We ran r2SCAN with HSE06 band edges on Al vacancy in Ag2Al2TeS3 (space group C2) and found that its no. of unpaired electrons for defect charge -3 is 0.00. When a Si interstitial (Si_i) in high-temperature clinoenstatite (magnesium metasilicate) (space group C2/c) is calculated with r2SCAN with HSE06 band edges (remark: further charges may be stable), the no. of unpaired electrons for defect charge +4 is 0.00, the no. of unpaired electrons for defect charge +3 is 1, the no. of unpaired electrons for defect charge +2 is 0.00 and the no. of unpaired electrons for defect charge 0 is 0.00. When V on Nb's site in CuNbS3 (space group Pnma) is calculated with r2SCAN with HSE06 band edges, the no. of unpaired electrons for defect charge 0 is 0.00 and the no. of unpaired electrons for defect charge -1 is 1. We ran r2SCAN with HSE06 band edges on a F-for-O substitution (F_O) in HfO7Si2Sn (space group C2) (Wyckoff position 4c at (0.14, 0.19, 0.26)) and found that its no. of unpaired electrons for defect charge +1 is 0.00, its no. of unpaired electrons for defect charge 0 is 1 and its no. of unpaired electrons for defect charge -1 is 0.00. When P on Si's site in BeZnSi2As4 (space group I-4) (site 2d at 0 0.5 0.75) is calculated with r2SCAN with HSE06 band edges, the no. of unpaired electrons for defect charge +1 is 0.00, the no. of unpaired electrons for defect charge 0 is 1 and the no. of unpaired electrons for defect charge -1 is 0.00. When a Ba antisite on the Bi site (Ba_Bi) in monoclinic Ba2BiO6Ta is calculated with r2SCAN with HSE06 band edges (remark: The perfect crystal gains by a distortion that a defect or a carrier set off in another calculation, so it is probably unstable at 0 K, and these numbers are for the undistorted form), the no. of unpaired electrons for defect charge 0 is 1 and the no. of unpaired electrons for defect charge -1 is 0.00. We ran r2SCAN with HSE06 band edges on a Zn antisite on the S site (Zn_S) in 6H-zinc(II) sulfide (space group P63mc) (Wyck. 2b, frac. coords. 1/3 2/3 0.96) (remark: further charges may be stable) and found that its no. of unpaired electrons for defect charge +2 is 0.00, its no. of unpaired electrons for defect charge +1 is 1, its no. of unpaired electrons for defect charge 0 is 0.00 and its no. of unpaired electrons for defect charge -1 is 1. We ran r2SCAN with HSE06 band edges on a Cl-for-O substitution (Cl_O) in O4SnTi (space group I41md) (8b site (0, 0.2, 0.24)) (remark: further charges may be stable) and found that its no. of unpaired electrons for defect charge +1 is 0.00 and its no. of unpaired electrons for defect charge 0 is 1. When a Mg-for-Si substitution (Mg_Si) in α-trisilicon tetranitride (Wyckoff position 6c at (0.09, 0.83, 0.29)) is calculated with r2SCAN with HSE06 band edges (remark: further charges may be stable), the no. of unpaired electrons for defect charge -1 is 1 and the no. of unpaired electrons for defect charge -2 is 0.00. We ran r2SCAN with HSE06 band edges on interstitial O in Zn2SiO4 (space group I-42d) (remark: further charges may be stable) and found that its no. of unpaired electrons for defect charge +1 is 1, its no. of unpaired electrons for defect charge 0 is 0.00 and its no. of unpaired electrons for defect charge -2 is 0.00. When Pb on Ga's site in ZnInGaO4 (space group R3m) is calculated with r2SCAN with HSE06 band edges (remark: further charges may be stable), the no. of unpaired electrons for defect charge +1 is 0.00 and the no. of unpaired electrons for defect charge 0 is 1. We ran r2SCAN with HSE06 band edges on a Mg vacancy (V_Mg) in AlCuMg2Se4 (space group I-42m) and found that its no. of unpaired electrons for defect charge 0 is 2, its no. of unpaired electrons for defect charge -1 is 1 and its no. of unpaired electrons for defect charge -2 is 0.00. When S on Ga's site in GaPSeS3 (space group P1) is calculated with r2SCAN with HSE06 band edges, the no. of unpaired electrons for defect charge +2 is 1, the no. of unpaired electrons for defect charge +1 is 0.00, the no. of unpaired electrons for defect charge 0 is 1 and the no. of unpaired electrons for defect charge -1 is 0.00. We ran r2SCAN with HSE06 band edges on a Si-for-Sb substitution (Si_Sb) in AsO5Sb (space group P212121) and found that its no. of unpaired electrons for defect charge +1 is 0.00, its no. of unpaired electrons for defect charge 0 is 1 and its no. of unpaired electrons for defect charge -1 is 0.00. We ran r2SCAN+rVV10 with HSE06 band edges on a Ge-for-As substitution (Ge_As) in AsI6MgRb (space group P312) and found that its no. of unpaired electrons for defect charge +1 is 0.00, its no. of unpaired electrons for defect charge 0 is 1 and its no. of unpaired electrons for defect charge -1 is 0.00. When a Cr-for-Ga substitution (Cr_Ga) in Ca3Ga2P4 (space group C2/c) is calculated with r2SCAN with HSE06 band edges, the no. of unpaired electrons for defect charge +1 is 2, the no. of unpaired electrons for defect charge 0 is 3, the no. of unpaired electrons for defect charge -1 is 4 and the no. of unpaired electrons for defect charge -2 is 5. We ran r2SCAN with HSE06 band edges on a Mn-for-Te substitution (Mn_Te) in tellurium(IV) oxide (TeO2) (space group Fdd2) and found that its no. of unpaired electrons for defect charge -3 is 4. When an O vacancy (V_O) in GeO8Zr3 (space group I-42m) (8i position, fractional coordinates 0.21, 0.21, 0.41) is calculated with r2SCAN with HSE06 band edges (remark: further charges may be stable), the no. of unpaired electrons for defect charge +2 is 0.00, the no. of unpaired electrons for defect charge 0 is 0.00, the no. of unpaired electrons for defect charge -1 is 1 and the no. of unpaired electrons for defect charge -2 is 0.00. We ran r2SCAN with HSE06 band edges on a Fe-for-Te substitution (Fe_Te) in Bi2O11Te4 (space group P21/c) (4e site (0.04, 0.16, 0.25)) (remark: further charges may be stable) and found that its no. of unpaired electrons for defect charge +4 is 2, its no. of unpaired electrons for defect charge 0 is 4, its no. of unpaired electrons for defect charge -1 is 5 and its no. of unpaired electrons for defect charge -2 is 4. When an O vacancy (V_O) in calcium tin oxide (CaSnO3) (space group Pnma) (8d site (0.2, 0.55, 0.7)) is calculated with r2SCAN with HSE06 band edges, the no. of unpaired electrons for defect charge +2 is 0.00, the no. of unpaired electrons for defect charge +1 is 1 and the no. of unpaired electrons for defect charge 0 is 0.00. When a Pb vacancy (V_Pb) in O4PbZr (space group I41/a) is calculated with r2SCAN with HSE06 band edges, the no. of unpaired electrons for defect charge -4 is 0.00. When an Al-for-Mg substitution (Al_Mg) in Mg2S2SeZn (space group Cmc21) is calculated with r2SCAN with HSE06 band edges (remark: further charges may be stable), the no. of unpaired electrons for defect charge +1 is 0.00 and the no. of unpaired electrons for defect charge 0 is 1. When a Te interstitial (Te_i) in O8Te3Zn2 (space group C2/c) is calculated with r2SCAN with HSE06 band edges (remark: further charges may be stable), the no. of unpaired electrons for defect charge +4 is 0.00, the no. of unpaired electrons for defect charge +2 is 0.00, the no. of unpaired electrons for defect charge 0 is 0.00, the no. of unpaired electrons for defect charge -1 is 1 and the no. of unpaired electrons for defect charge -2 is 0.00. When interstitial Cu (Cu_i) in wurtzite zinc(II) oxide is calculated with r2SCAN with HSE06 band edges, the no. of unpaired electrons for defect charge +2 is 1 and the no. of unpaired electrons for defect charge +1 is 0.00.